| Crystal | Symmetry | Functional | Interband ε_2 averaged over 800–2500 nm |
|---|---|---|---|
| Sc₄SbAsTe₂ | P2/m | r²SCAN | 7.5 |
| LuRuB4 | Pbam | r²SCAN | 21 |
| AlTa₂HfC₂ | P6₃/mmc | r²SCAN | 20 |
| Sc2Ga3Si2 | C2/m | r²SCAN | 40 |
| Ba2Pd6PtSb | C2/m | r²SCAN | 29 |
| Al₃RhZr₂ | P6₃/mmc | r²SCAN | 35 |
| GaRuLa | P4/nmm | r²SCAN | 28 |
| Ni₂Hf₃Si₄ | C2/m | r²SCAN | 35 |
| InPd₆Sr₂ | C2/m | r²SCAN | 36 |
| WYN₂ | Pnma | r²SCAN | 11 |
| Ga₄Mg₂Sr₃ | C2/m | r²SCAN | 25 |
| Al₅FeTi | P4/mmm | r²SCAN | 27 |